Calculated properties

According to r²SCAN, YSi on AlAs(110) has an interfacial energy of -0.39 J/m^2.

At the r²SCAN level, 3C-SiC(110) with a Nb3Sb overlayer shows an interfacial energy of 1.84 J/m^2.